Computed values

1. ScAl13N14 [P3]: r2SCAN, for one domain at 0 K abs(d33) 6.5 pC/N